Mg3Cu2Al7 [R-3m] / r2SCAN / C11 122 GPa / C12 61.1 GPa / C13 41.5 GPa / C33 181 GPa / C44 27.9 GPa / C14 -2.4 GPa
Y6TeS12 [R-3] / r2SCAN / C11 105 GPa / C12 61.1 GPa / C13 50.1 GPa / C33 90.5 GPa / C44 26.5 GPa / C14 -3.2 GPa
orthorhombic Y5Sc [Amm2, #38] / r2SCAN / C44 27.3 GPa / C55 26.7 GPa / C66 27.8 GPa
orthorhombic DyMoB4 [Pbam, #55] / r2SCAN / C44 214 GPa / C55 211 GPa / C66 217 GPa
rhombohedral YScSbTe [R3m, #160] / r2SCAN+rVV10 / C11 107 GPa / C12 39.6 GPa / C13 48.1 GPa / C33 117 GPa / C44 51.4 GPa / C14 -8.9 GPa
orthorhombic BaTiSeS2 [C222_1, #20] / r2SCAN (remark: elastically unstable) / C11 85.6 GPa / C12 29.3 GPa / C13 15.8 GPa / C22 78.5 GPa / C23 19.9 GPa / C33 106 GPa
InO(OH) [Pmn21] / r2SCAN / C11 255 GPa / C12 81.0 GPa / C13 89.9 GPa / C22 192 GPa / C23 94.6 GPa / C33 225 GPa
monoclinic Ag2In2SiSe6 [Cc, #9] / r2SCAN+rVV10 / C46 -3.6 GPa
orthorhombic Ca2PdPtGe4 [Amm2, #38] / r2SCAN / C44 28.4 GPa / C55 15.9 GPa / C66 59.7 GPa
tetragonal MgHf2Ni2 [P4/mbm, #127] / r2SCAN / C11 176 GPa / C12 110 GPa / C13 93.4 GPa / C33 193 GPa / C44 54.2 GPa / C66 71.9 GPa
monoclinic NiRh6Zn [C2/m, #12] / r2SCAN / C46 0.0 GPa
rhombohedral Ca3MgNi8 [R3m, #160] / r2SCAN / C11 180 GPa / C12 75.6 GPa / C13 69.0 GPa / C33 185 GPa / C44 46.5 GPa / C14 -8.6 GPa